When KMgBr3 (space group Pnma) is calculated with r2SCAN+rVV10, the ρ is 3.62 g/cc, the energy relative to competing phases is -16 meV per atom and the cohesive energy is 3.28 eV/atom. When Ga2NiCa2 (space group C2/m) is calculated with DFT (r2SCAN), the unscreened Drude plasma energy is 3.33 eV, the smallest principal Drude plasma energy ħω_p is 1.95 eV, the lowest plasmon energy ħω_pl is 12.52 eV, the plasmonic figure of merit −ε′/ε″ at 633 nm is 0.44, the solar absorptance αs (opaque) is 38 % and the VLT (10 nm film) is 33 %. We ran DFT (r2SCAN) on Ga2Pt4Ba3 (space group C2/m) and found that its Fermi-level DOS including spin-orbit effects is 0.43 per eV per atom. When W16TaSc15N48 (space group P1) is calculated with DFT (r2SCAN), the calculated energy band gap is 0.00 eV. We ran r2SCAN+U+rVV10 on CoSiF6·6H2O (space group P-1) and found that its magnetization M is 0.12 μB/atom. We ran HSE06 with spin–orbit coupling on conduction electrons in ZnCu2O4 (space group I4_1/amd) and found that its highest power factor normalised by the relaxation time at 300 K is 23 ×10¹⁰ W/(m K² s), its highest power factor normalised by the relaxation time at 600 K is 57 ×10¹⁰ W/(m K² s) and its highest power factor normalised by the relaxation time at 900 K is 89 ×10¹⁰ W/(m K² s). When HfZr4Co5 (space group P4/mmm) is calculated with DFT (r2SCAN), the unscreened Drude plasma energy is 4.69 eV, the smallest principal Drude plasma energy ħω_p is 4.23 eV, the lowest plasmon energy ħω_pl is 15.43 eV, the solar absorptance αs (opaque) is 49 %, the VLT (10 nm film) is 26 % and the spectral width of the hyperbolic regime is 0.00 eV. We ran r2SCAN+rVV10 on Cu2SrTe2 (space group P-3m1) and found that its calculated direct gap Eg^dir is 1.21 eV and its calculated band gap in the presence of spin-orbit coupling is 1.01 eV. We ran r2SCAN+rVV10 shifted to the HSE06 gap on HoTe2O5Cl (space group P-1) (remark: 4f levels left out) and found that its photon energy at which the direct absorption coefficient reaches 1 μm⁻¹ is 4.17 eV, its calculated absorption onset energy minus bandgap is 0.17 eV, its photon energy at which the direct absorption coefficient reaches 10 μm⁻¹ is 4.58 eV, its absorption coefficient at 589 nm from direct transitions is 0.00 per μm and its theoretical maximum power conversion efficiency of a 0.5 μm thick solar cell from direct absorption is 0.0 %. We ran r2SCAN+rVV10 on Ni2VTeSe2 (space group P21/m) and found that its Te 5p orbital occupancy per atom is 4.2, its tellurium 5p band centre (filled states only, Fermi level at zero) is -3.44 eV, its Se 4p orbital occupancy per atom is 4.5 and its selenium 4p band centre (filled states only, Fermi level at zero) is -3.87 eV. We ran DFT (r2SCAN) on a manganese-for-zirconium substitution (Mn_Zr) in a-Zr18.18Al18.18O63.64 (at.%) (mean over sites) (remark: the same calculation in HSE06 failed its lab check; a learned potential made the glass) and found that its (+1/0) CTL above the VBM is 0.15 eV, its (0/-1) CTL above the VBM is 1.27 eV, its (-1/-2) CTL above the VBM is 2.51 eV and its (+1/-1) CTL above the VBM is 0.71 eV. When AlZnPS (space group R3m) is calculated with Boltzmann equation in the hybrid HSE06, the ratio of coherences' conductivity κC to total lattice thermal conductivity at 300 K (Boltzmann equation, HSE06) is 0.41 %, the κL,max/κL,min at 300 K (HSE06, BTE) is 1.18, the lattice contribution to the thermal conductivity at 300 K, minimized over direction (Boltzmann equation, HSE06 hybrid functional) is 19.70 W/(m K), the mean relative phonon linewidth at 300 K (HSE06) is 0.8 % and the Tr(κph)/3 at 300 K at the HSE06 level is 22.1 W/(m K).